LaN2(010) slab (C2/c), 4.1 Å film; r²SCAN; surface energy: 1.2 J/m²
SrAs2O4(60-1) slab (C2), top layer As (out of SrAsO), then O, AsO, O, SrAsO, O, AsO, O, SrO (out of SrAsO) and SrAsO; r2SCAN+rVV10; surface energy: 0.3 J/m²
TmNi6Si4(10-11) slab (P-6m2), no spin; r²SCAN; surface energy: 1.9 J/m²
WNiB(001) slab (Pnma), no spin; r²SCAN; surface energy: 3.3 J/m²
Zn2Ti3O8(110) slab (C2/m), top layer O, then O and Zn; r²SCAN; surface energy: 1.1 J/m²
Ba2ZnAs2(010) slab (Ibam), top layer Ba, then As; r2SCAN+rVV10; surface energy: 0.5 J/m²
Rb2SrB3CN2 (C2), (001) surface; r2SCAN+rVV10; surface energy: 0.2 J/m²
Sr3Ga2As4(100) slab (C2/c); r2SCAN+rVV10; surface energy: 0.7 J/m²
Ti4VN4(001) slab (I4/m), 4.2 Å film; HSE (remark: doubtful: it includes the strain energy of another functional's geometry); surface energy: 1.7 J/m²
Cu5In (Cmmm), (100) surface, 7.6 Å film; r²SCAN; surface energy: 1.4 J/m²
AlIrTeO6 (P42nm), (110) surface; r²SCAN; surface energy: 1.1 J/m²
PdCuAl2(110) slab (Fm-3m), 10.6 Å film; MACE-MPA-0 (machine-learned potential); surface energy: 1.0 J/m²
L21 Fe2TiGa(110) slab, top layer Fe2TiGa, then Fe2TiGa; r²SCAN; surface energy: 1.8 J/m²
WGa4 (Im-3m), (310) surface; r²SCAN; surface energy: 1.6 J/m²
SrAl12O19(10-11) slab (P6_3/mmc); r2SCAN+rVV10 (remark: may be polar); surface energy: 2.6 J/m²
Pb4SnS5 (C2/m), (010) surface, 6.2 Å film; r2SCAN+rVV10; surface energy: 0.7 J/m²
Mg2PN3 (Cmc21), (010) surface; r²SCAN; surface energy: 1.6 J/m²
Heusler CuAuZn2 (Fm-3m), (100) surface, ending in half a plane of Zn over CuAu; r²SCAN; surface energy: 1.2 J/m²
La2MgMnO6(110) slab (P2_1/c); r2SCAN+U; surface energy: 1.5 J/m²
ZrFeCo(103) slab (Imma); r²SCAN; surface energy: 2.3 J/m²
Pd5In2Ge(100) slab (Pbam), 5.6 Å film; HSE (remark: doubtful: it includes the strain energy of another functional's geometry); surface energy: 1.1 J/m²
Ti2Ge3Si(001) slab (Pmma), top layer Ge, then Ti, pattern: 1 of 2 that end so; r²SCAN; surface energy: 1.2 J/m²
NaFeSe2(10-10) slab (R3); r2SCAN+rVV10 (remark: may be polar); surface energy: 0.5 J/m²
TbCu4Ag(311) slab (F-43m); r²SCAN; surface energy: 1.5 J/m²
Y2Ni3Ir(10-17) slab (R-3m), no spin; GGA-PBEsol; surface energy: 1.9 J/m²
K2Ba6Cd7Sn9Ge30(02-21) slab (R3); r2SCAN+rVV10 (remark: perhaps lowered by a distortion); surface energy: 0.8 J/m²
TiAu4 (I4/m), (301) surface; r²SCAN; surface energy: 1.3 J/m²
Sr2LaTa3O11(010) slab (Immm), top layer a half-occupied layer of O, then a half-occupied layer of O and Sr2LaTa3O3; r²SCAN; surface energy: 1.4 J/m²
PtNi2CuAl4(110) slab (P4mm), 4.1 Å film; HSE (remark: doubtful: it includes the strain energy of another functional's geometry); surface energy: 1.4 J/m²
FeCo3 (P-3m1), (10-10) surface, 6.4 Å film; HSE (remark: doubtful: it includes the strain energy of another functional's geometry); surface energy: 1.5 J/m²
BaIrGa3(101) slab (Imma); r²SCAN; surface energy: 0.7 J/m²
TiRu6Si5(010) slab (Cmmm); r²SCAN; surface energy: 1.6 J/m²